Calculated properties

formula; symmetry; system; theory; result
CdS3Zn2; Cc; S 2p core level, reference: 2H-TaS2, in space group 194; DFT-r2SCAN; "VBM-referenced binding energy (BE) 160.83 eV; ΔBE 0.02 eV; initial-state CLS -0.67 eV; screening contribution to the core-level shift 0.70 eV"
Al3GaO6; P-1; O 1s core level; DFT-HSE06; VBM-referenced binding energy (BE) 527.52 eV
Bi2O9SrTa2; I4/mmm; Sr 3d5/2 core level; DFT-HSE06; VBM-referenced binding energy (BE) 129.52 eV
Nb2O9Sr4; P63/m; O 1s core level, reference: IrO2, in space group 136; DFT-r2SCAN; "VBM-referenced binding energy (BE) 527.66 eV; ΔBE -2.34 eV; initial-state CLS -3.85 eV; screening contribution to the core-level shift 1.51 eV"
Ca2CrNbO6; P21/c; Nb 3d5/2 core level; DFT-HSE06; VBM-referenced binding energy (BE) 203.72 eV
Sr3P6O6N8; P-3; O 1s core level, reference: IrO2, in space group 136; DFT-r2SCAN; "VBM-referenced binding energy (BE) 530.02 eV; ΔBE 0.02 eV; initial-state CLS -2.44 eV; screening contribution to the core-level shift 2.46 eV"
cubic LaAlO3; Pm-3m; Al 2p core level, reference: aluminium, in space group 225; DFT-r2SCAN; "VBM-referenced binding energy (BE) 71.76 eV; ΔBE -0.94 eV; initial-state CLS -3.09 eV; screening contribution to the core-level shift 2.14 eV"
rock-salt ScN; Fm-3m; N 1s core level, reference: TiN, in space group 225; DFT-r2SCAN; "VBM-referenced binding energy (BE) 395.03 eV; ΔBE -2.14 eV; initial-state CLS -2.54 eV; screening contribution to the core-level shift 0.40 eV"
Ba2H3Br; P-3m1; Br 3d core level, reference: BiOBr, in space group 129; DFT-r2SCAN; "VBM-referenced binding energy (BE) 69.26 eV; ΔBE 2.96 eV; initial-state CLS 2.35 eV; screening contribution to the core-level shift 0.60 eV"
Ba6Ni5O15; R32; Ba 3d core level, reference: barium, in space group 229; DFT-r2SCAN; "VBM-referenced binding energy (BE) 778.80 eV; ΔBE -1.70 eV; initial-state CLS -3.32 eV; screening contribution to the core-level shift 1.62 eV"
Zn4Te3Se; P-43m; Zn 2p core level, reference: zinc, in space group 194; DFT-r2SCAN; "VBM-referenced binding energy (BE) 1021.56 eV; ΔBE -0.24 eV; initial-state CLS -1.16 eV; screening contribution to the core-level shift 0.93 eV"
alpha-AgGaO2; R-3m; Ag 3d core level, reference: silver, in space group 225; DFT-r2SCAN; "VBM-referenced binding energy (BE) 367.56 eV; ΔBE -0.74 eV; initial-state CLS -1.48 eV; screening contribution to the core-level shift 0.74 eV"
O6ScY3; R-3; Sc 2p core level, reference: scandium, in space group 194; DFT-r2SCAN; "VBM-referenced binding energy (BE) 398.20 eV; ΔBE -0.10 eV; initial-state CLS -2.88 eV; screening contribution to the core-level shift 2.79 eV"
InAl2N3; Cmc21; In 3d5/2 core level; DFT-HSE06; VBM-referenced binding energy (BE) 439.78 eV
C4H6F4Li2N2O11S4; P-1; F 1s core level; DFT-HSE06; VBM-referenced binding energy (BE) 683.25 eV
wurtzite SeZn; P63mc; Se 3d core level, reference: 2H-NbSe2, in space group 194; DFT-r2SCAN; "VBM-referenced binding energy (BE) 53.50 eV; ΔBE 0.40 eV; initial-state CLS -0.42 eV; screening contribution to the core-level shift 0.82 eV"